DFT results

formula & space group & method & result \\
\hline
Hf₂Ru₅B₂As & P4/mbm, #127 & DFT (r2SCAN) & electric field gradient Vzz at Hf 13.2 ×10²¹ V/m²; Hf quadrupolar asymmetry parameter ηQ 0.65; magnitude of e²qQ/h at the Hf site 1076 MHz; highest-frequency Hf NQR line 220 MHz; electric field gradient Vzz at B -0.17 ×10²¹ V/m²; B quadrupolar asymmetry parameter ηQ 0.39 \\
Ce₂UAs₂N₂ & C2/m, #12 & DFT (r2SCAN) & electric field gradient Vzz at As 3.97 ×10²¹ V/m²; As quadrupolar asymmetry parameter ηQ 0.13; magnitude of e²qQ/h at the As site 29.8 MHz; highest-frequency As NQR line 15.0 MHz; electric field gradient Vzz at N -0.86 ×10²¹ V/m²; N quadrupolar asymmetry parameter ηQ 0.42 \\
MnPd₅Al & P4/mmm, #123 & DFT (r2SCAN) & electric field gradient Vzz at Mn -0.28 ×10²¹ V/m²; Mn quadrupolar asymmetry parameter ηQ 0.00; magnitude of e²qQ/h at the Mn site 2.20 MHz; highest-frequency Mn NQR line 0.659 MHz; electric field gradient Vzz at Al -0.45 ×10²¹ V/m²; Al quadrupolar asymmetry parameter ηQ 0.00 \\
BaAuZn₂Al & Imm2, #44 & DFT (r2SCAN) & electric field gradient Vzz at Ba -2.64 ×10²¹ V/m²; Ba quadrupolar asymmetry parameter ηQ 0.42; magnitude of e²qQ/h at the Ba site 15.1 MHz; highest-frequency Ba NQR line 7.74 MHz; electric field gradient Vzz at Al -0.96 ×10²¹ V/m²; Al quadrupolar asymmetry parameter ηQ 0.15 \\
CaFeCoAs₂ & I4̄m2, #119 & DFT (r2SCAN) & electric field gradient Vzz at Ca -0.63 ×10²¹ V/m²; Ca quadrupolar asymmetry parameter ηQ 0.18; magnitude of e²qQ/h at the Ca site 0.618 MHz; highest-frequency Ca NQR line 0.132 MHz; electric field gradient Vzz at Fe -2.81 ×10²¹ V/m²; Fe quadrupolar asymmetry parameter ηQ 0.93 \\
Ce5Fe2B6 & R-3m & DFT (r2SCAN) & electric field gradient Vzz at Fe 1.54 ×10²¹ V/m²; Fe quadrupolar asymmetry parameter ηQ 0.00; electric field gradient Vzz at B 0.49 ×10²¹ V/m²; B quadrupolar asymmetry parameter ηQ 0.11; magnitude of e²qQ/h at the B site 0.484 MHz; highest-frequency B NQR line 0.243 MHz \\
Sc2Pd2In & P4/mbm & DFT (r2SCAN) & electric field gradient Vzz at Sc 2.72 ×10²¹ V/m²; Sc quadrupolar asymmetry parameter ηQ 0.27; magnitude of e²qQ/h at the Sc site 14.5 MHz; highest-frequency Sc NQR line 3.07 MHz; electric field gradient Vzz at Pd 11.2 ×10²¹ V/m²; Pd quadrupolar asymmetry parameter ηQ 0.02 \\
NpFeRh₂ & P4/mmm, #123 & DFT (r2SCAN) & electric field gradient Vzz at Fe 2.08 ×10²¹ V/m²; Fe quadrupolar asymmetry parameter ηQ 0.00; electric field gradient Vzz at Rh -10.5 ×10²¹ V/m²; Rh quadrupolar asymmetry parameter ηQ 0.31 \\